Simulation summary

Within r2SCAN meta-GGA, monoclinic Sr2AgSn3 (Cm) is found to have an absorption of a small sphere in water (400 to 700 nm) of 14 μm²/μm³ and an absorption of a small sphere in water (700 to 1350 nm) of 4.9 μm²/μm³.
La2IrZn (P21/m) was studied in r2SCAN meta-GGA, where its absorption of a small sphere in water (400 to 700 nm) equals 18 μm²/μm³ and its absorption of a small sphere in water (700 to 1350 nm) equals 6.2 μm²/μm³.
Within r2SCAN meta-GGA, orthorhombic CaMg3Pd (Pnma) is found to have an absorption of a small sphere in water (400 to 700 nm) of 34 μm²/μm³ and an absorption of a small sphere in water (700 to 1350 nm) of 2.1 μm²/μm³.
Within r2SCAN meta-GGA, trigonal BaYPt2P2 (P-3m1) is found to have an absorption of a small sphere in water (400 to 700 nm) of 24 μm²/μm³ and an absorption of a small sphere in water (700 to 1350 nm) of 6.4 μm²/μm³.